First-principles data

formula, symmetry, method, remark, result
antifluorite lithium selenide, -, DFT-PBEsol, -, unit cell volume 210.3 Å³; number of formula units Z 4; volume per atom 17.52 Å³
BaMnSb2, I4/mmm, SevenNet-l3i5 (machine-learned potential), not the ground state, unit cell volume (Z = 4) 496.3 Å³
V5Pd7, #12, DFT-r2SCAN, -, unit cell volume 336.9 Å³; number of formula units Z 2
Al3As2Sb, #119, DFT (LDA), -, unit cell volume (12 atoms) 291.3 Å³